1. Hf3SnC (Cmcm, No. 63): r2SCAN energy above the hull (EAH) 0.0 meV per atom, E_coh 6.71 eV/atom, D(EF) 0.41 per eV per atom, unenhanced Sommerfeld coefficient γ 4.90 mJ/(mol K²), density 12.17 g/cm3, formation energy with SOC -0.722 eV/atom
2. NbSnS2Se2 (P-6m2, No. 187): PBEsol+DMFT linear specific heat coefficient γ 8.616 mJ/(mol K²)